Computed values

Compound & Method & Remark & Insulator mass density ρ [g/cm³] & ion-clamped dielectric constant of the insulator \\
\hline
a-AlScO3/GaN & r2SCAN & a learned potential made the glass & 3.22 & 3.32 \\